DFT results

lacunar spinel AlV4S8 (space group F-43m, cubic) / DFT-r2SCAN / field gradient Vzz (Al): 0.00 ×10²¹ V/m² / field gradient Vzz (V): -0.19 ×10²¹ V/m² / field gradient's asymmetry (V): 0.00 / quadrupole coupling size (V): 0.233 MHz / highest NQR line (V): 0.050 MHz
Ag4BiP10 (space group R3m, rhombohedral) / DFT-r2SCAN / field gradient Vzz (Bi): -34.9 ×10²¹ V/m² / field gradient's asymmetry (Bi): 0.00 / quadrupole coupling size (Bi): 356 MHz / highest NQR line (Bi): 59.3 MHz
Ag3ClF5 (space group C2/m, monoclinic) / DFT-r2SCAN / field gradient Vzz (Cl): -20.3 ×10²¹ V/m² / field gradient's asymmetry (Cl): 0.70 / quadrupole coupling size (Cl): 40.1 MHz / highest NQR line (Cl): 21.6 MHz
CaNi9Zn2 (space group P4/mbm) / DFT-r2SCAN / field gradient Vzz (Ca): -1.46 ×10²¹ V/m² / field gradient's asymmetry (Ca): 0.00 / quadrupole coupling size (Ca): 1.44 MHz / highest NQR line (Ca): 0.309 MHz / field gradient Vzz (Zn): 1.16 ×10²¹ V/m² / field gradient's asymmetry (Zn): 0.79
RaY2PdO5 (space group P4/mbm) / DFT-r2SCAN / field gradient Vzz (Ra): -23.1 ×10²¹ V/m² / field gradient's asymmetry (Ra): 0.00 / field gradient Vzz (Y): 5.57 ×10²¹ V/m² / field gradient's asymmetry (Y): 0.17
Ca2Y3Te6 (space group C2/m, monoclinic) / r2SCAN+rVV10 / field gradient Vzz (Ca): 0.04 ×10²¹ V/m² / field gradient's asymmetry (Ca): 0.12 / quadrupole coupling size (Ca): 0.040 MHz / highest NQR line (Ca): 0.009 MHz
La4Ni2InGe4 (space group C2/m, monoclinic) / DFT-r2SCAN / field gradient Vzz (Ni): -1.70 ×10²¹ V/m² / field gradient's asymmetry (Ni): 0.47 / quadrupole coupling size (Ni): 6.65 MHz / highest NQR line (Ni): 3.45 MHz / field gradient Vzz (In): -11.1 ×10²¹ V/m² / field gradient's asymmetry (In): 0.55
Y3ScFe8 (space group R3m, rhombohedral) / DFT-r2SCAN / field gradient Vzz (Sc): -0.13 ×10²¹ V/m² / field gradient's asymmetry (Sc): 0.00 / quadrupole coupling size (Sc): 0.697 MHz / highest NQR line (Sc): 0.149 MHz
Ti2CTe2 (space group P-3m1, trigonal) / r2SCAN+rVV10 / field gradient Vzz (Ti): -0.32 ×10²¹ V/m² / field gradient's asymmetry (Ti): 0.00 / quadrupole coupling size (Ti): 1.92 MHz / highest NQR line (Ti): 0.411 MHz / field gradient Vzz (C): 0.00 ×10²¹ V/m² / field gradient Vzz (Te): -28.9 ×10²¹ V/m²
K2Tl2HgBr6 (space group C2/m) / r2SCAN+rVV10 / field gradient Vzz (K): 0.70 ×10²¹ V/m² / field gradient's asymmetry (K): 0.73 / quadrupole coupling size (K): 1.02 MHz / highest NQR line (K): 0.554 MHz / field gradient Vzz (Tl): 2.92 ×10²¹ V/m² / field gradient's asymmetry (Tl): 0.74
C7H5ClO2Ru (space group P21/c, monoclinic) / r2SCAN+rVV10 / field gradient Vzz (Ru): 11.5 ×10²¹ V/m² / field gradient's asymmetry (Ru): 0.74 / quadrupole coupling size (Ru): 128 MHz / highest NQR line (Ru): 35.5 MHz / field gradient Vzz (Cl): 20.9 ×10²¹ V/m² / field gradient's asymmetry (Cl): 0.04
BaSn2Bi (space group Cmcm, orthorhombic) / r2SCAN+rVV10 / field gradient Vzz (Ba): -0.56 ×10²¹ V/m² / field gradient's asymmetry (Ba): 0.34 / quadrupole coupling size (Ba): 3.18 MHz / highest NQR line (Ba): 1.62 MHz / field gradient Vzz (Sn): 7.31 ×10²¹ V/m² / field gradient's asymmetry (Sn): 0.56
CrPd14Sn (space group P4/mmm, tetragonal) / DFT-r2SCAN / field gradient Vzz (Cr): 1.11 ×10²¹ V/m² / field gradient's asymmetry (Cr): 0.00 / quadrupole coupling size (Cr): 4.01 MHz / highest NQR line (Cr): 2.01 MHz / field gradient Vzz (Sn): -1.86 ×10²¹ V/m² / field gradient's asymmetry (Sn): 0.00
PdPt8Al2 (space group C2/m, monoclinic) / DFT-r2SCAN / field gradient Vzz (Pd): -1.49 ×10²¹ V/m² / quadrupole coupling size (Pd): 23.8 MHz / highest NQR line (Pd): 6.67 MHz / field gradient Vzz (Al): -1.32 ×10²¹ V/m² / field gradient's asymmetry (Al): 0.54
LaTeI (space group Pmmn, orthorhombic) / r2SCAN+rVV10 / field gradient Vzz (I): -9.53 ×10²¹ V/m² / field gradient's asymmetry (I): 0.28 / quadrupole coupling size (I): 158 MHz / highest NQR line (I): 46.8 MHz
TiCo4Zn (space group F-43m, cubic) / DFT-r2SCAN / field gradient Vzz (Ti): 0.00 ×10²¹ V/m² / field gradient Vzz (Co): -5.05 ×10²¹ V/m² / field gradient's asymmetry (Co): 0.00 / quadrupole coupling size (Co): 51.2 MHz / highest NQR line (Co): 11.0 MHz / field gradient Vzz (Zn): 0.00 ×10²¹ V/m²
C8H12CuN4O6V2 (space group P21/c, monoclinic) / r2SCAN+rVV10 / field gradient Vzz (Cu): -6.22 ×10²¹ V/m² / field gradient's asymmetry (Cu): 0.60 / quadrupole coupling size (Cu): 33.1 MHz / highest NQR line (Cu): 17.5 MHz / field gradient Vzz (V): -3.17 ×10²¹ V/m² / field gradient's asymmetry (V): 0.20
Na2MgZrS4 (space group P2/m, monoclinic) / DFT-r2SCAN / field gradient Vzz (Mg): 0.57 ×10²¹ V/m² / field gradient's asymmetry (Mg): 0.18 / quadrupole coupling size (Mg): 2.75 MHz / highest NQR line (Mg): 0.820 MHz / field gradient Vzz (Zr): -5.51 ×10²¹ V/m² / field gradient's asymmetry (Zr): 0.08
PbY2CdO6 (space group R3) / DFT-r2SCAN / field gradient Vzz (Pb): 7.10 ×10²¹ V/m² / field gradient's asymmetry (Pb): 0.00 / field gradient Vzz (Cd): 6.71 ×10²¹ V/m² / field gradient's asymmetry (Cd): 0.00
Au3In (space group I4/mmm, tetragonal) / DFT-r2SCAN / field gradient Vzz (In): 1.04 ×10²¹ V/m² / field gradient's asymmetry (In): 0.00 / quadrupole coupling size (In): 19.4 MHz / highest NQR line (In): 3.23 MHz
YNi2RuB (space group P4/mmm, tetragonal) / DFT-r2SCAN / field gradient Vzz (Ru): -8.21 ×10²¹ V/m² / field gradient's asymmetry (Ru): 0.00 / quadrupole coupling size (Ru): 91.3 MHz / highest NQR line (Ru): 27.4 MHz / field gradient Vzz (B): -0.26 ×10²¹ V/m² / field gradient's asymmetry (B): 0.00
NaRaBS3 (space group C2/m, monoclinic) / DFT-r2SCAN / field gradient Vzz (Ra): 13.6 ×10²¹ V/m² / field gradient's asymmetry (Ra): 0.02 / field gradient Vzz (B): 2.38 ×10²¹ V/m² / field gradient's asymmetry (B): 0.02 / quadrupole coupling size (B): 2.34 MHz / highest NQR line (B): 1.17 MHz
SrYAgS3 (space group Pnma, orthorhombic) / DFT-r2SCAN / field gradient Vzz (Ag): 3.34 ×10²¹ V/m² / field gradient's asymmetry (Ag): 0.64 / field gradient Vzz (Sr): -1.54 ×10²¹ V/m² / field gradient's asymmetry (Sr): 0.97 / quadrupole coupling size (Sr): 11.4 MHz / highest NQR line (Sr): 1.74 MHz
Ca2YAg2 (space group P4/mbm, tetragonal) / DFT-r2SCAN / field gradient Vzz (Ag): -3.72 ×10²¹ V/m² / field gradient's asymmetry (Ag): 0.01